DFT results

Calculations on AlSbI₆ in C2/m with r2SCAN+rVV10 yield a total magnetic moment per formula unit of 0.00 μB.
Calculations on Ga₂Mn₂RhIrHf₂ in P-4m2 with TPSS (remark: doubtful: the run may have ended in a false, metastable or unconverged electronic or spin state; another spin order may be lower) yield a magnetic moment of 3.08 μB per formula unit.
Calculations on Sn₂Mn₂MgO₅ in Cm with DFT-HSE06 (remark: not the ground state) yield a magnetic moment of 10.0 μB per formula unit.
Calculations on IrRh₅RuV in Immm with DFT-r2SCAN yield a total moment μ_tot of 0.78 μB per formula unit.
With DFT-r2SCAN, we obtain for Heusler Ni2MnGe in Fm-3m a net magnetisation per formula unit of 4.34 μ_B.
Calculations on MnLi₄SbO₆ in C2 with r2SCAN+U yield a total spin moment of 0.00 μB/formula unit.
With r2SCAN+rVV10, we obtain for Si₂O₃H₃F₅ in P1 a total magnetic moment of 0.00 μB/formula unit.
With DFT-r2SCAN, we obtain for TiAs (titanium monoarsenide) in Fm-3m a net moment per formula unit of 0.00 μB.
With r2SCAN+U, we obtain for GaFe₂LaCa₂O₈ in Pm a total spin moment of 0.00 μB per formula unit.
With DFT-r2SCAN, we obtain for Zr3Fe8Ge in R3m a total spin moment per formula unit of 15.94 μB.
Calculations on Cs2LiCrF6 in P-3m1 with PBEsol+SOC yield a total spin moment of 3.0 μB per formula unit.
Calculations on AgBaLi₃S₃ in Pmm2 with DFT-HSE06 yield a net magnetic moment of 0.00 μB/formula unit.
Calculations on ScCrB₂O₆ in R-3 with DFT-r2SCAN (remark: the magnetic order is undecided) yield a net magnetic moment of 3.0 μB/formula unit.
Calculations on GeTa₂O₆ in P1 with r2SCANh yield a total magnetic moment per formula unit of 0.00 μB.
Calculations on Al₂MgSiP₄ in I-42m with DFT-r2SCAN yield a net magnetic moment of 0.00 μB/formula unit.
Calculations on AlMgSr₂B₃O₉ in P6₃/m with DFT-r2SCAN yield a total moment μ_tot of 0.00 μB per formula unit.